Calculated properties

Rb3AgTe in P63/m
functional: SevenNet-l3i5 (machine-learned potential)
cell volume V (10 atoms): 444.4 Å³
volume per atom: 44.44 Å³

Cu8InSn3S12 in P1
functional: B3LYP
cell volume V: 513.4 Å³
number of atoms in the cell: 24

CuHg2BS4 in I-42m
functional: r2SCAN+rVV10
cell volume V: 306.9 Å³
number of formula units Z: 2

ZrNbSiC in P63mc
functional: HSE
cell volume V: 117.5 Å³
number of atoms in the cell: 8

V4ZrS5Se5 in P3m1
functional: r2SCAN+D3(BJ)
cell volume V: 297.7 Å³
number of atoms in the cell: 15
volume per atom: 19.85 Å³

Mo4Co3Ni3 in P3m1
functional: GGA-PBEsol
cell volume V (Z = 1): 126.2 Å³

Cs3AgO in P63/mmc
functional: MACE-MPA-0+D3(BJ) (machine-learned potential)
cell volume V (Z = 2): 378.3 Å³

Sr2MnRh2 in Immm
functional: r²SCAN
cell volume V: 231.1 Å³
number of formula units Z: 2
volume per atom: 23.11 Å³

CuIn5Se8 in F-43m
functional: r²SCAN
cell volume V: 1430 Å³
number of atoms in the cell: 56
volume per atom: 25.53 Å³

V3NiN in Pm-3m
functional: HSE
cell volume V (5 atoms): 55.91 Å³
volume per atom: 11.18 Å³

HfZr3Mn4Rh4Ge4 in P-43m
functional: SevenNet-l3i5 (machine-learned potential)
cell volume V: 239.0 Å³
number of formula units Z: 1

YInS3 in Cmc2_1
functional: rVV10
cell volume V: 526.6 Å³
number of atoms in the cell: 20

TlBi in Cmcm
functional: r2SCAN+rVV10
cell volume V (Z = 4): 269.2 Å³
volume per atom: 33.65 Å³

Ti6CuGa2 in P-62m
functional: GGA-PBEsol
cell volume V (Z = 1): 141.3 Å³

Li2Cu2Mg2PH4Cl9 in P1
functional: r²SCAN
cell volume V: 373.8 Å³
number of atoms in the cell: 20

BaSrTaNbO7 in P1
functional: GGA-PBEsol
remark: doubtful: it relaxed to a cell whose proportions differ from the given one's by over 8%
cell volume V: 204.0 Å³
number of formula units Z: 1